Formula & Space group & Theory & Result \\
\hline
Ca2MgH6 & P-3m1 & DFT (LDA) & cell volume (Z = 1) 87.33 Å³ \\
Ir$_{3}$Fe$_{3}$Cu$_{2}$ & Cmmm & DFT-PBEsol & conventional cell volume 198.8 Å³; number of formula units Z 2 \\
calcite-type GaBO$_{3}$ & - & vdW-DF-cx & conventional cell volume (hexagonal axes) 262.7 Å³; number of atoms in the cell 30; volume per atom 8.757 Å³ \\
LaAg$_{2}$Al & Fm$\bar{3}$m & hybrid DFT (HSE06) & volume of the conventional unit cell 357.2 Å³; number of formula units Z 4; volume per atom 22.32 Å³ \\
OsTeS & Pbca & r²SCAN+rVV10 & unit cell volume (Z = 8) 449.5 Å³; volume per atom 18.73 Å³ \\
Al1 Bi6 Ga5 & No. 8 & DFT-PBE & conventional cell volume (24 atoms) 803.6 Å³ \\
In3Ga3P4Sb2 & Cm & DFT-PBEsol & cell volume 609.2 Å³; number of formula units Z 2 \\
Ni2SiGe & Fm-3m & DFT-PBEsol & conventional cell volume 189.0 Å³; number of formula units Z 4 \\